r2SCAN gives CaHf3N4 (P63/mmc) a wavelength at the reflectance minimum of 440 nm and a reflectance at the local minimum of the reflection spectrum of 10 %.
r2SCAN gives Ag2Al (P21/m) a wavelength at the reflectance minimum of 460 nm and a reflectance at the local minimum of the reflection spectrum of 63 %.